DFT results

| Crystal | Space group | Method | Remark | Energy barrier for dissociating gaseous N₂ on the surface (r²SCAN) [eV] |
|---|---|---|---|---|
| LaNiZn(101) surface | #62 | r2SCAN | on (101), with the saddle 0.55 eV below the gas | 0.00 |